First-principles data

Calculations on KCu3Te2 (C2/m) with HSE06 + SOC yield an intrinsic conductivity per unit relaxation time (σ/τ) at T = 900 K of 0.0027 ×10¹⁸ per Ω m s.

Calculations on non-crystalline Co50Fe21Ti17Nb12 with r2SCAN (remark: a learned potential made the glass; some cells are partly ordered) yield a harmonic vibrational heat capacity per unit mass at 100 K of 0.238 kJ/(kg K), a harmonic vibrational heat capacity per unit mass at 150 K of 0.315 kJ/(kg K), a harmonic vibrational heat capacity per unit mass at 200 K of 0.352 kJ/(kg K), a harmonic vibrational heat capacity per unit mass at 250 K of 0.372 kJ/(kg K), a harmonic vibrational heat capacity per unit mass at room temperature of 0.384 kJ/(kg K) and a harmonic vibrational heat capacity per unit mass at 400 K of 0.396 kJ/(kg K).

Calculations on MgTi2B6 (P6/mmm) with PBEsol+DMFT yield a largest lasting magnetic moment of any d shell in the paramagnetic regime of 0.045 μB, a max. d-shell μ_inst of 1.550 μB and a mass enhancement m*/m of 1.078.

Calculations on V4InGeN2 (P-6m2) with PET-OMat-S (machine-learned potential) (remark: without LO-TO splitting) yield a highest optical phonon frequency at Γ of 584 cm-1.

Calculations on 91.9SiO2-8.1P2O5 glass (mol%) with r2SCAN+rVV10 (remark: a learned potential made the glass; the cells have voids) yield a density ρ of 2.27 g/cm3.

Calculations on ordered MgSi0.5Ge0.5P2 (I-4, #82) with PET-OMat-S (machine-learned potential) yield a formation enthalpy of -0.4 eV per atom.

Calculations on Ge3Sc4 (I-43d, #220) (temperature: 300, mass of: Ge, mass: 45.0) with Boltzmann equation in the hybrid HSE06, with Ge's mass set to 45 (remark: without scattering by electrons; metallic, and in good metals electrons carry most of the heat; the lattice part leaves out scattering by electrons, so may be too high) yield an average lattice thermal conductivity at room temperature from the Boltzmann transport equation (HSE06, mass of one element changed) of 6.85 W m⁻¹ K⁻¹, a maximum directional κ_lat at room temperature from the phonon BTE with HSE06 force constants and an artificial mass for one element of 6.85 W m⁻¹ K⁻¹, a smallest eigenvalue of κ_lat (HSE06, phonon BTE, T = 300 K, one element's mass altered) of 6.85 W m⁻¹ K⁻¹, a κ_L,max/κ_L,min at room temperature (HSE06 phonon BTE, mass of one element altered) of 1.00, a mean lattice thermal conductivity κ_l at room temperature from HSE06 Boltzmann transport, with all elements monoisotopic and one assigned a different mass of 7.05 W m⁻¹ K⁻¹ and a lattice thermal conductivity along the a axis at room temperature from the Boltzmann transport equation using HSE06, with the mass of one element altered of 6.85 W m⁻¹ K⁻¹.

With HSE06 + SOC, we obtain for holes in CaIn2P2 (P63/mmc) a maximum PF/τ at room temperature of 3.8 ×10¹⁰ W/(m K² s), a maximum PF/τ at 600 K of 9.2 ×10¹⁰ W/(m K² s) and a maximum PF/τ at 900 K of 15 ×10¹⁰ W/(m K² s).

Calculations on Cr3Rh4Ge (I4/mmm) with r2SCAN yield a 3d-projected local density of states at the Fermi level per eV per chromium atom of 0.82, a 4d-projected local density of states at the Fermi level per eV per rhodium atom of 0.56, a 4s-projected local density of states at the Fermi level per eV per germanium atom of 0.068 and a 4p-projected local density of states at the Fermi level per eV per germanium atom of 0.21.

Calculations on a chemically disordered alloy of Mg0.378Zn0.622Se (F-43m, #216) with r2SCAN+rVV10 yield an average magnesium–selenium nearest-neighbour (NN) separation of 2.55 angstrom and an average zinc–selenium nearest-neighbour (NN) separation of 2.46 angstrom.

With r2SCAN with HSE06 band edges, we obtain for a hydrogen interstitial (H_i) in Ge3N4 (P31c, #159) (in the growth that favours it most) a ΔE_f(q = +1) with the Fermi energy at the VBM of -1.19 eV and a ΔE_f(q = -1) with the Fermi energy at the VBM of 5.38 eV.

Calculations on I6In2NaPb (R3, #146) with r2SCAN+rVV10 yield a number of electrons in occupied 5p states per I atom of 5.3 and a centre of gravity of the occupied I 5p states with respect to the Fermi energy of -2.78 eV.

Calculations on B6Fe21Mn2 (Fm-3m, #225) with r2SCAN yield a pressure coefficient dω/dp of the highest optical phonon of 4.8 cm-1/GPa, a Grüneisen parameter of the highest-frequency mode of 1.31, a lowest mode Grüneisen parameter γ_i, excluding modes below 50 cm-1 of 0.3 and a bulk modulus of 166 GPa.

With r2SCAN, we obtain for Al6Ca4O12Po (I-43m, #217) a formation enthalpy of -3.2 eV per atom.

Calculations on AuZn6Ga2 (Immm) with r2SCAN yield a 5d-projected local density of states at the Fermi level per eV per gold atom of 0.037, a 3d-projected local density of states at the Fermi level per eV per zinc atom of 0.010, a 4s-projected local density of states at the Fermi level per eV per gallium atom of 0.057 and a 4p-projected local density of states at the Fermi level per eV per gallium atom of 0.54.

With r2SCAN with HSE06 band edges, we obtain for sulfur-site nitrogen (NS) in ordered CuGa0.5Al0.5SeS (C2, #5) (in the growth that favours it most) (remark: further charges may be stable) a ΔE_f(q = 0) with the Fermi energy at the VBM of 2.38 eV and a ΔE_f(q = -1) with the Fermi energy at the VBM of 2.85 eV.